Q: What does DFT-r2SCAN give for KUS₂ (R3̄m) (remark: the magnetic order is undecided)?
A: The total spin moment is 3.0 μB per formula unit.

Task: estimate the rev-vdW-DF2 result for iron(II) bromide (P3̄m1) (remark: in its own antiferromagnetic order).
Answer: total magnetic moment 0.00 μB per formula unit

Task: estimate the DFT-HSE06 result for Sr₃TiGe₂O₉ (P3̄m1).
Answer: net moment per formula unit 0.00 μB

Task: estimate the DFT-r2SCAN result for SrAl₂Ge₂ (P3̄m1).
Answer: net moment 0.00 μB/formula unit

Task: estimate the WC result for Eu2STe (P4/mmm) (remark: another spin order may be lower).
Answer: magnetic moment 13.97 μB per formula unit

Task: estimate the r²SCAN+rVV10 result for KPtPb2 (R-3m).
Answer: magnetic moment 0.00 μB per formula unit

Q: What does DFT-r2SCAN give for Hf3W2Tc4Zn (R3m) (remark: the magnetic order is undecided)?
A: The magnetic moment is 0.16 μB/formula unit.

Task: estimate the PBEsol+SOC result for Fe₈B₃C (P422) (remark: another spin order may be lower).
Answer: total magnetic moment 14.69 μB/formula unit

Q: What does DFT-HSE06 give for Co4Cu (I4/m) (remark: doubtful: the run may have ended in a false, metastable or unconverged electronic or spin state)?
A: The net moment per formula unit is 7.84 μB.

Q: What does r²SCAN+rVV10 give for MgGa₂Te₄ (R3̄m)?
A: The net moment is 0.00 μB/formula unit.

Q: What does DFT-r2SCAN give for Na₂NiSe₂O₆ (R3̄m)?
A: The net magnetic moment is 0.00 μB/formula unit.

Task: estimate the DFT-r2SCAN result for Ra₂PuAmO₆ (Fm3̄m).
Answer: total spin moment 0.00 μB per formula unit

Q: What does DFT-r2SCAN give for Ti₆CN₂ (C2/m)?
A: The magnetic moment is 0.00 μB/formula unit.

Q: What does DFT-r2SCAN give for Fe₅Co₆Pt₂Ni (P4mm) (remark: another spin order may be lower)?
A: The net moment per formula unit is 26.81 μB.

Q: What does DFT-r2SCAN give for Ni2In-type Zr₂Al?
A: The total spin moment per formula unit is 0.00 μB.

Q: What does PBEsol+U give for Sr₂CrTaO₆ (I4/m) (remark: not the ground state)?
A: The magnetic moment is 3.0 μB/formula unit.